Computed values

MACE-MPA-0 (machine-learned potential) gives Hf6MoCu (space group Pmmm, no. 47) a ΔEf of -0.05 eV per atom. r2SCAN+rVV10 predicts that PbSn2Br6 (space group R-3m, no. 166) has an effective mass of electrons of 0.50 mₑ. r²SCAN predicts that MoCuP2 (space group P6_3/mmc, no. 194) has a nearest-neighbour Cu–P distance of 2.42 Å and a nearest-neighbour Mo–P distance of 2.45 Å. r²SCAN predicts that CaHg2As2 (space group P-3m1, no. 164) has a net magnetic moment μ of 0.00 Bohr magnetons per atom.